formula & symmetry & theory & result \\
\hline
trigonal FeCoNi & #156 & MACE-MPA-0 (machine-learned potential) & conventional cell volume (Z = 1) 33.94 Å³ \\
trigonal GePtS2Te2 & #164 & r2SCAN+rVV10 & conventional cell volume 131.3 Å³; number of formula units Z 1; volume per atom 21.88 Å³ \\
Mg3HgS4 & P-43m & LC-ωPBE & conventional cell volume 182.2 Å³; number of formula units Z 1; volume per atom 22.78 Å³ \\
trigonal Cu2ReCl6 & #147 & r2SCAN+rVV10 & conventional cell volume 192.2 Å³; number of formula units Z 1 \\
tetragonal SrSnHf2O6 & #123 & DFT (r2SCAN) & conventional cell volume (Z = 1) 138.4 Å³; volume per atom 13.84 Å³ \\
VSeTe & P-6m2 & PBE+D3(BJ) & conventional cell volume 127.9 Å³; number of formula units Z 2 \\
rhombohedral Sr2PbAl3Ge3H3 & #146 & DFT (LDA) & conventional cell volume (hexagonal axes, 36 atoms) 659.3 Å³ \\
rhombohedral Mg3ZnO4 & #166 & AM05 & conventional cell volume (hexagonal axes) 230.3 Å³; number of formula units Z 3 \\
rhombohedral TiMoC & #160 & MACE-MPA-0 (machine-learned potential) & conventional cell volume (hexagonal axes) 112.4 Å³; number of formula units Z 3; volume per atom 12.49 Å³ \\
quartz (SiO2) & #154 & DFT (PBEsol) & conventional cell volume (Z = 3) 115.4 Å³ \\
MgTiRhIn & F-43m & PET-OMat-S+D3(BJ) (machine-learned potential) & conventional cell volume 259.8 Å³; number of atoms in the cell 16 \\
tetragonal IrCuMg4 & #123 & hybrid DFT (HSE06) & conventional cell volume 122.7 Å³; number of formula units Z 1; volume per atom 20.45 Å³ \\
RhCd3Cu4 & I4/mmm & MACE-MPA-0 (machine-learned potential) & conventional cell volume (Z = 2) 246.9 Å³; volume per atom 15.43 Å³ \\
tetragonal La2GaScO6 & #123 & DFT (LDA) & conventional cell volume 119.8 Å³; number of atoms in the cell 10; volume per atom 11.98 Å³ \\
M'-LuTaO4 & - & DFT (r2SCAN) & conventional cell volume 143.5 Å³; number of formula units Z 2 \\
alpha-PbO2-type SnO2 & #60 & DFT (r2SCAN) & conventional cell volume 142.4 Å³; number of atoms in the cell 12 \\